crystal  symmetry  case  theory  remark  result
Ba5PdAg2O  Cmc2_1  -  DFT (r2SCAN)  -  mean Bader charge (Ba) 1.15 e; mean Bader charge (Pd) -1.56 e; mean Bader charge (Ag) -1.36 e; mean Bader charge (O) -1.46 e
spinel ZnIn2O4  Fd-3m  (110) surface, top layer a half layer of InO2, then ZnInO2  DFT (r2SCAN)  -  filled surface states above valence top 0.85 eV; tensile surface stress averaged over directions -0.4 N/m
Ti2NbN  R-3m  -  DFT (r2SCAN)  -  interband ε2 (0.5 eV) 51; interband ε2 (0.75 eV) 59; interband ε2 (1 eV) 43; interband ε2 (1.25 eV) 29; interband ε2 (1.5 eV) 21; interband ε2 (2 eV) 20
Y2MoN4  Pnma  -  DFT (r2SCAN)  -  energy of formation -1.44 eV per atom
SrCd2Br6  C2/m  -  r2SCAN+rVV10  -  energy above hull 106 meV/atom; cohesive energy 2.90 eV/atom; density 4.27 g/cm³
Sn2O3  P2_1/c  under biaxial strain of -2.25% in the (001) plane, other dimensions fixed  RS-DDH  -  calculated band gap 2.32 eV
VAsO2Br  P2_1/m  -  r2SCAN+U  -  energy of formation -1.39 eV per atom
Ta4InAlC2  P-6m2  -  DFT (r2SCAN)  -  mean Bader charge (Ta) 1.14 e; mean Bader charge (In) -0.44 e; mean Bader charge (Al) -0.13 e; mean Bader charge (C) -2.00 e
ordered Cd0.5Zn0.5Se0.5S0.5  P3m1  holes  HSE06 with spin–orbit coupling  -  highest power factor over relaxation time (with a coefficient of at least 100 microvolt per K, 300 K) 3.9 ×10¹⁰ W/(m K² s); highest power factor over relaxation time (with a coefficient of at least 100 microvolt per K, 600 K) 14 ×10¹⁰ W/(m K² s)
SrLa3Ti4O12  P1  -  r2SCAN+U  -  elastic constant (C45) -0.1 GPa; elastic constant (C46) 0.5 GPa; elastic constant (C56) 0.0 GPa
SrZrAs2O8  C2/m  -  DFT (r2SCAN)  -  volume 15.0 Å³ per atom
Sc2InN  P6_3/mmc  -  DFT-PBEsol  -  energy of formation -1.29 eV per atom
Mg2Co2Pb  P4/mbm  -  DFT (LDA)  -  net moment 0.20 μB per atom
HgGeS  Pmmn  -  r2SCAN+rVV10  -  field gradient Vzz (Ge) 8.05 ×10²¹ V/m²; field gradient's asymmetry (Ge) 0.95; quadrupole coupling size (Ge) 38.1 MHz; highest NQR line (Ge) 5.87 MHz; field gradient Vzz (S) -1.42 ×10²¹ V/m²; field gradient's asymmetry (S) 0.79
ordered CdS0.25Se0.5Te0.25  R3m  -  hybrid DFT (HSE06)  -  calculated smallest direct gap 0.825 eV; hole mass (harmonic mean over directions) 0.309 m_e
Sr3Pa2PuAs6  C2/m  -  r2SCAN+rVV10  -  states at Fermi level with spin-orbit coupling 0.74 per eV per atom
CuSO4  I-4  -  DFT (r2SCAN)  -  net moment 0.17 μB per atom
SrPdPt2O6  Cmmm  -  DFT (LDA)  -  density of states within about 0.2 eV of the Fermi level 0.140 states/eV per atom
V2NiPt2Pd  Pmm2  -  vdW-DF-cx  -  density of states within about 0.4 eV of the Fermi level 0.791 states/eV per atom
Co3Ag2Ru3  P3m1  -  PET-OMat-S (machine-learned potential)  not the ground state  volume 13.7 Å³ per atom
Sc6WO12  R-3  (0001) surface, top layer 3 O, then 3 O and 3 Sc, from the bulk band edges  hybrid DFT (HSE06)  -  surface ionization energy 7.75 eV
Ta4GeB2As  P-6m2  -  DFT (r2SCAN)  -  volume 14.7 Å³ per atom
Sc4GeC2  Cmcm  -  DFT (r2SCAN)  -  mean Bader charge (Sc) 1.59 e; mean Bader charge (Ge) -1.91 e; mean Bader charge (C) -2.22 e
AgIn5Te8  P-42m  neutral Te vacancy  r2SCAN+rVV10  -  change of the net moment by a vacancy 0.00 μB